crystal & space group & method & T$_c$ (aniso. Eliashberg) [K] \\
\hline
Y$_3$Pd$_4$ & No. 148 & anisotropic Eliashberg theory in PBEsol & 0.0 \\